DFT results

compound; symmetry; theory; remark; net spin moment [μB per atom]
Zr3ON2S2; R-3m; r2SCAN+rVV10; -; 0.00
HfTiH3; C2/m; r²SCAN; -; 0.00
CaLa2Cu3Si3; P-6m2; r²SCAN; -; 0.00
Np3Te4; I-43d; r2SCAN+rVV10; -; 1.86
KPt2Se3; R-3m; r2SCAN+rVV10; -; 0.00
K2PtSb2; Cmcm; r2SCAN+rVV10; the magnetic order is undecided; 0.06
rock-salt LaSb; Fm-3m; r2SCAN+rVV10; -; 0.00
Sr2Pt2In; Immm; PBE; -; 0.00
VO2(B); -; PBE; -; 0.33
Li2TiSnS4; Cm; r²SCAN; -; 0.00
Cs2TaNbO6; C2/m; r²SCAN; -; 0.00
Li4Ti11B6O12; P321; r²SCAN; the magnetic order is undecided; 0.01